{"formula": "a-Al0.53Si0.47O1.735", "xc": "r2SCAN+rVV10", "remark": "a learned potential made the glass; this method failed its lab check; its conductivities tend to be low", "κAF(300 K) [W/m·K]": 1.06, "thermal diffusivity at 300 K [mm²/s]": 0.522}
{"formula": "amorphous In49Zn26Sn25 oxide", "xc": "r2SCAN+rVV10", "remark": "a learned potential made the glass; this method failed its lab check; its conductivities tend to be low", "κAF(300 K) [W/m·K]": 0.775, "thermal diffusivity at 300 K [mm²/s]": 0.307}
{"formula": "a-In0.62Al0.38O1.5", "xc": "r2SCAN+rVV10", "remark": "a learned potential made the glass; this method failed its lab check; its conductivities tend to be low", "κAF(300 K) [W/m·K]": 0.786, "thermal diffusivity at 300 K [mm²/s]": 0.322}
{"formula": "amorphous Ge35Sb35Se30", "xc": "r2SCAN+rVV10", "remark": "a learned potential made the glass; this method failed its lab check; its conductivities tend to be low", "κAF(300 K) [W/m·K]": 0.179, "thermal diffusivity at 300 K [mm²/s]": 0.127}